r2SCAN+rVV10 gives MgCl2(0001) grown on CsICl2(11-20), fit 3 a work of separation of 0.172 J m⁻², a shortest interfacial contact distance of 3.61 Å and an interface dipole potential of -0.174 eV.

r2SCAN+U+rVV10 predicts that trigonal rubidium thallium manganese bromide RbTlMnBr6 (space group P-31c, #163) has a Js of 0.11 T.

DFT (LDA) predicts that YGa (space group Cmcm) has an electronic density of states near the Fermi level (within about 0.2 eV) of 0.865 states/eV per atom and an average band velocity magnitude at EF of 2.737 10⁵ m/s.

DFT (r2SCAN) gives the (10-11) surface of La3Ga5TaO14 (space group P321) (ending in half a plane of O over Ga) a work function Φ of 4.08 eV.